First-principles data

According to r²SCAN+rVV10, P-6m2 WN(0001) on I4/mmm Ba2ZrS4(001) has a shortest interatomic distance across the interface of 2.45 Å and an interfacial dipole shift of 3.10 eV. According to r²SCAN+rVV10, Fm-3m Al(100) on P4/nmm BaHCl(001) has a shortest interatomic distance across the interface of 2.82 Å and an interfacial dipole shift of 0.226 eV.